Simulation summary

Sr2TeBr2 (P-3m1) was studied in Boltzmann equation in r2SCAN+rVV10, where its share of the lattice thermal conductivity that is tunnelling between modes in r2SCAN with dispersion forces at 300 K equals 13.95 %, its ratio of the best direction's lattice thermal conductivity to the worst's at 300 K by the Boltzmann equation in r2SCAN equals 1.08, its lattice thermal conductivity in its worst direction at 300 K by the Boltzmann equation in r2SCAN equals 1.10 W/(m K), its mean width of the phonons, as a share of their frequency, in r2SCAN with dispersion forces at 300 K equals 6.6 % and its mean lattice thermal conductivity at 300 K by the Boltzmann equation in r2SCAN equals 1.13 W/(m K).